Sr2YGeS5 in Cmc21
functional: DFT-r2SCAN
calculated band-gap energy: 0.0 eV

scandium iridium oxide Sc2Ir2O7 in Fd-3m
functional: DFT-r2SCAN
calculated energy gap including spin-orbit interaction: 0.00 eV

sodium lanthanum indium chloride Na2LaInCl6 in R3
functional: r2SCAN+rVV10
5d orbital population per La atom (occupied states): 1.5
4f orbital population per La atom (occupied states): 0.2
mean energy of the filled lanthanum 4f states measured from the valence band edge: -2.16 eV
5s orbital population per In atom (occupied states): 1.9
mean energy of the filled indium 5s states measured from the valence band edge: -1.70 eV
5p orbital population per In atom (occupied states): 0.7

sodium lithium neptunium nitride Na3LiNp2N6 in C2/m
functional: DFT-r2SCAN
CBM effective mass: 4.30 m_e

Sc4Cu2Ga5 intermetallic in P2/m
functional: DFT-r2SCAN
spectral reflectance R(λ) at 450 nm: 48 %
spectral reflectance R(λ) at 550 nm: 49 %
spectral reflectance R(λ) at 633 nm: 52 %
spectral reflectance R(λ) at 650 nm: 52 %

Ag3Sn4SiP6 in I-42m
functional: DFT-HSE06
calculated minimum direct band gap: 0.74 eV

AgGeSiP3 in Cc
functional: r2SCAN+rVV10
cell volume per atom: 20 Å^3/atom

Ti2AlSn intermetallic in I-4m2
functional: DFT-r2SCAN
Ti 3d contribution to N(EF) in states per eV per Ti atom: 1.03
Al 3p contribution to N(EF) in states per eV per Al atom: 0.14
Sn 5s contribution to N(EF) in states per eV per Sn atom: 0.010
Sn 5p contribution to N(EF) in states per eV per Sn atom: 0.11

GaAs1−xSbx (x = 0.375)–GaP1−xSbx (x = 0.75) heterointerface, pseudomorphic on InP(001)
functional: HSE06+SOC
conduction band offset of GaP0.25Sb0.75 with respect to GaAs0.625Sb0.375: 0.386 eV
valence band offset of GaAs0.625Sb0.375 with respect to GaP0.25Sb0.75: -0.165 eV
calculated bandgap of GaAs0.625Sb0.375: 0.637 eV
calculated bandgap of GaP0.25Sb0.75: 0.858 eV

DyCu4In in F-43m, electrons
functional: r2SCAN+SOC
remark: The undoped crystal's own electrons and holes change the coefficient by 10 μV/K or more up to 10²⁰ per cm³ at 300 K, up to 10²⁰ at 600 K and up to 10²⁰ at 900 K, and the second set's often at heavier doping and lower temperature too. Those values, of which some even have their sign reversed, hang on the overlap, and on giving electrons and holes the same relaxation time. r2SCAN can close a real gap. In the DFT code and without spin-orbit coupling, HSE06 gives these bands no gap
maximum power factor per unit relaxation time (PF/τ) at 300 K: 7.2 ×10¹⁰ W/(m K² s)
maximum power factor per unit relaxation time (PF/τ) at 600 K: 25 ×10¹⁰ W/(m K² s)
maximum power factor per unit relaxation time (PF/τ) at 900 K: 48 ×10¹⁰ W/(m K² s)

iridium palladium boride IrPdB in Fdd2, (111) slab
functional: DFT-r2SCAN
surface energy σ: 2.0 J/m^2

Pb2GeI6 in R-3m
functional: r2SCAN+rVV10
calculated band-gap energy: 2.0 eV

Au6Ga2Al in C2/m
functional: DFT-r2SCAN
mean Bader charge on gold atoms: -0.54 e
mean Bader charge on gallium atoms: 0.68 e
mean Bader charge on aluminum atoms: 1.88 e

Ag2HgGeTe2S2(001) slab in C2, terminated by a half layer of Hg over Te, from the bulk band edges
functional: DFT-HSE06
valence band maximum below the vacuum level: 5.5 eV

La2NiIr4Sn3 intermetallic in P-4m2
functional: DFT-r2SCAN
maximum spin moment within an atomic sphere: 0.60 Bohr magnetons

RbAu(OH)4 in I222
functional: r2SCAN+rVV10
cell volume per atom: 11 Å^3/atom

indium gallium aluminum antimonide In2GaAlSb4 in P3m1
functional: PET-OMAD-S (machine-learned potential)
lowest q = 0 optical phonon frequency ν_opt (minus sign if imaginary): 29.59 1/cm

bismuth manganese oxide BiMnO3 in C2/c
functional: r2SCAN+U
hole eff. mass (2° from [10−1]): 0.56 m_e
hole eff. mass (4° from [101]): 1.3 m_e
hole effective mass along the b axis: 2.6 m_e

CaCuSF in P4/nmm, S vacancy
functional: r2SCAN with HSE06 band edges
remark: further charges may be stable
E_ZPL (hole capture, initial charge -1): 2.70 eV
structural relaxation energy after a defect of charge -1 captures a hole: 0.72 eV
mean phonon energy of the q → q + 1 hole-capture transition with q = -1: 20 meV
lower bound on the Huang–Rhys factor S for hole capture in charge state -1: 35.3
classical NMP hole-capture barrier (initial charge state -1): 1.37 eV
photoluminescence peak energy for radiative recombination of a valence-band hole with the defect in charge state -1: 1.98 eV

manganese indium fluoride MnInF3 in Pm-3m
functional: r2SCAN+U
Néel point: 66 K
magnetic transition temperature from mean-field theory (MFT): 94 K
Curie–Weiss θ: -106 K
width of the magnon spectrum: 9.6 meV
maximum spin-wave velocity: 3.6 km/s

NaY2Al3Hf2O12 in I41/acd
functional: r2SCAN+U, at the ground state's structure
estimated EC − E_5d(Ce³⁺): 0.87 eV

CdSiN2 in I-42d, (001) plane strained biaxially by -2.4%
functional: SOGGA
calculated band-gap energy: 1.8 eV

Ba2LaYPd4 intermetallic in Pm
functional: DFT-r2SCAN
enthalpy of formation: -0.7 eV atom⁻¹

Co2NiPt9 intermetallic in P4/mmm
functional: DFT-r2SCAN
dNN(Co–Pt): 2.72 Å
dNN(Ni–Pt): 2.73 Å
first-neighbor distance r(Pt–Pt): 2.73 Å